Simulation summary

formula; space group; method; result
Sr₄SnO₆; R3̄c; DFT-HSE06; unit cell volume (hexagonal axes, Z = 6) 1019 Å³
Ti₂SiGe; Pmmm; PET-OMat-S (machine-learned potential); unit cell volume (4 atoms) 61.85 Å³
LiLu15Ti7WO40; P1; DFT-r2SCAN; unit cell volume (64 atoms) 888.3 Å³
GaTeCl; Pnnm; r²SCAN+rVV10; unit cell volume (12 atoms) 344.0 Å³